Computed values

rock-salt LiBr by r2SCAN -> unit cell volume 164.6 Å³, number of formula units Z 4
orthorhombic Ba2MgSi2 (Cmcm, no. 63) by r2SCAN -> unit cell volume (20 atoms) 598.2 Å³
cubic RuPtZnAl (F-43m, no. 216) by vdW-DF -> unit cell volume 234.1 Å³, number of formula units Z 4
tetragonal MgCoNi2C (P4/mmm, no. 123) by PBEsol -> unit cell volume 52.93 Å³, number of formula units Z 1
hexagonal In2SeS (P-6m2, no. 187) by PBE+D3(BJ) -> unit cell volume 221.2 Å³, number of formula units Z 2, volume per atom 27.65 Å³
monoclinic Na2AcNpCl8 (P2/m, no. 10) by r²SCAN+rVV10 -> unit cell volume (12 atoms) 317.0 Å³, volume per atom 26.42 Å³
Fe3CoPt3Ni5 (Pmm2) by EAM (force field) -> unit cell volume (12 atoms) 139.9 Å³, volume per atom 11.66 Å³
cubic Mg3NSb (Pm-3m, no. 221) by LDA -> unit cell volume 78.79 Å³, number of atoms in the cell 5
monoclinic GeIrO3 (Pm, no. 6) by r2SCAN -> unit cell volume (Z = 14) 721.0 Å³
hexagonal Ba5Re3O15Cl (P63cm, no. 185) by r2SCAN -> unit cell volume 813.1 Å³, number of formula units Z 2
monoclinic Ag2Cu3Al5 (C2/m, no. 12) by SevenNet-0 (machine-learned potential) -> unit cell volume (20 atoms) 312.2 Å³, volume per atom 15.61 Å³
Zn2IBr3 (P-4m2) by MACE-MPA-0 (machine-learned potential) -> unit cell volume 168.0 Å³, number of formula units Z 1, volume per atom 27.99 Å³
hexagonal ZrIrSi (P-62m, no. 189) by r²SCAN+SOC -> unit cell volume 143.5 Å³, number of atoms in the cell 9, volume per atom 15.95 Å³
rutile SnO2 (P42/mnm) by LDA -> unit cell volume (6 atoms) 70.50 Å³, volume per atom 11.75 Å³
Mg4In3 (P63/m) by PBEsol -> unit cell volume 318.6 Å³, number of formula units Z 2, volume per atom 22.75 Å³
1T-VTe2 (P-3m1) by PBE+D3(BJ) -> unit cell volume (Z = 1) 69.91 Å³, volume per atom 23.30 Å³
monoclinic RbNaTiO3 (C2/c, no. 15) by HSE06 -> unit cell volume (Z = 4) 359.5 Å³
ZrS2 (P-3m1) by optB88-vdW -> unit cell volume 67.77 Å³, number of atoms in the cell 3
orthorhombic ZnGeN2 (Pna21) by SevenNet-0 (machine-learned potential) -> unit cell volume (16 atoms) 187.9 Å³, volume per atom 11.74 Å³
Ni5CuIn4 (P4/mmm) by r2SCAN -> unit cell volume 142.9 Å³, number of formula units Z 1, volume per atom 14.29 Å³
cubic Al2PAs (F-43m, no. 216) by PBEsol -> unit cell volume 1386 Å³, number of formula units Z 16
MnCu7Bi4 (Amm2) by PBE -> unit cell volume 440.9 Å³, number of formula units Z 2, volume per atom 18.37 Å³
fluorite-type SrF2 by r2SCAN -> unit cell volume (Z = 4) 193.9 Å³
NaInPH (P63mc) by r2SCAN -> unit cell volume 160.1 Å³, number of atoms in the cell 8
In2AlPAs2 (Cm) by r2SCAN -> unit cell volume 307.6 Å³, number of formula units Z 2, volume per atom 25.63 Å³
monoclinic FeNi2B3 (C2/m, no. 12) by MACE-MPA-0 (machine-learned potential) -> unit cell volume 190.1 Å³, number of formula units Z 4
trigonal Na2PdC2 (P-3m1, no. 164) by r2SCAN -> unit cell volume 89.19 Å³, number of formula units Z 1, volume per atom 17.84 Å³
rhombohedral CsReF6 (R-3m, no. 166) by MACE-MPA-0 (machine-learned potential) -> unit cell volume (hexagonal axes, Z = 3) 492.7 Å³
rhombohedral Na4In2Te3 (R-3m, no. 166) by r²SCAN+rVV10 -> unit cell volume (hexagonal axes) 847.3 Å³, number of atoms in the cell 27
Ti4CdAu (Pmmn) by GAM -> unit cell volume 216.7 Å³, number of formula units Z 2
cubic TiZr2Mo (Fm-3m, no. 225) by PBEsol -> unit cell volume 296.9 Å³, number of formula units Z 4
FeSb2 (Pnnm) by r2SCAN -> unit cell volume (Z = 2) 126.8 Å³